Simulation summary

Task: estimate the HSE06 hybrid DFT result for trigonal Sc$_3$Ni$_2$Cu (space group P$\bar{3}$m1).
Answer: formation energy -0.43 eV/atom

Q: What does r2SCAN+rVV10 give for triclinic C$_{10}$H$_5$F$_4$MnO$_2$ (space group P$\bar{1}$)?
A: The electrons per atom (filled shells, O 2p) is 4.4, the band centre from the valence band top (filled shells, O 2p) is -6.16 eV, the electrons per atom (filled shells, F 2p) is 5.2 and the band centre from the valence band top (filled shells, F 2p) is -6.48 eV.

Task: estimate the DFT-LDA result for tetragonal InAl$_2$PAs$_2$ (space group I$\bar{4}$m2).
Answer: lowest optical phonon at the zone centre (negative if imaginary) 64.21 cm⁻¹

Task: estimate the HSE06 + SOC result for holes in Ba2SrCaSb2O (space group Immm).
Answer: highest power factor over relaxation time (300 K) 4.6 ×10¹⁰ W/(m K² s), highest power factor over relaxation time (600 K) 10 ×10¹⁰ W/(m K² s) and highest power factor over relaxation time (900 K) 15 ×10¹⁰ W/(m K² s)

Task: estimate the r2SCAN meta-GGA result for Nb6Mo2Ga (space group P-3m1).
Answer: bulk modulus 194 GPa

Task: estimate the DFT (PBEsol) result for trigonal BaPtTeS$_6$ (space group P312).
Answer: bulk modulus 49 GPa

Q: What does r2SCAN + SOC give for tetragonal VFe$_5$ (space group P4/mmm)?
A: The spin magnetisation is 1.74 T.

Task: estimate the r2SCAN + SOC result for conduction electrons in tetragonal Sn$_4$GeTe$_5$ (space group I4) (remark: The undoped crystal's own electrons and holes change the coefficient by 10 μV/K or more up to 10¹⁹ per cm³ at 600 K and up to 10²⁰ at 900 K, and the second set's often at heavier doping and lower temperature too. Those values, of which some even have their sign reversed, hang on the gap, and on giving electrons and holes the same relaxation time. r2SCAN usually makes a gap too narrow. HSE06 gives these bands a gap of 0.35 eV).
Answer: highest power factor over relaxation time (with a coefficient of at least 100 microvolt per K, 300 K) 11 ×10¹⁰ W/(m K² s)